Formula & Symmetry & Method & Result \\
\hline
PrAg₄Ge & R3m & r²SCAN & unit cell volume (hexagonal axes) 361.4 Å³; number of formula units Z 3 \\
NbF4 & I4/mmm & r²SCAN & unit cell volume (Z = 2) 136.2 Å³ \\
MoP & P63/mmc & GGA-PBEsol & unit cell volume 56.55 Å³; number of formula units Z 2 \\
LiTlGeF₆ & P312 & PET-OMat-S (machine-learned potential) & unit cell volume 146.6 Å³; number of atoms in the cell 9 \\